crystal; symmetry; functional; result
AuCu2F6; C2/c, #15; r2SCAN+U; "E_above_hull 125 meV/atom; mass per unit volume 5.67 g/cm³; formation enthalpy with spin-orbit coupling -1.486 eV atom⁻¹"
GaZn16Mg2; R3m, #160; r²SCAN; density of states at the Fermi energy 0.26 per eV per atom